DFT results

compound; space group; theory; result
tetragonal Na2PtH4; I4/mmm; PBE0; "cell volume V (14 atoms) 184.2 Å³; volume per atom 13.16 Å³"
EuIr2; Fd-3m; r²SCAN; "conventional cell volume 441.6 Å³; number of formula units Z 8"
trigonal Mo5W4; P-3m1; HISS; "unit cell volume (9 atoms) 139.6 Å³; volume per atom 15.51 Å³"
orthorhombic V5AgC2; Immm; PET-MAD-S 1.6 (machine-learned potential); "volume of the conventional unit cell 186.5 Å³; number of formula units Z 2; volume per atom 11.66 Å³"
cubic Tl2SnCl6; Fm-3m; LDA; "unit-cell volume 868.3 Å³; number of atoms in the cell 36; volume per atom 24.12 Å³"
rock-salt HfN; Fm-3m; r²SCAN; "unit cell volume 92.68 Å³; number of formula units Z 4"
K4Ba2Y2Se6IBr; Pm; r²SCAN; "volume of the unit cell 535.4 Å³; number of atoms in the cell 16; volume per atom 33.46 Å³"
MoAlSb; I4mm; GGA-PBEsol; "unit cell volume (Z = 2) 101.0 Å³; volume per atom 16.83 Å³"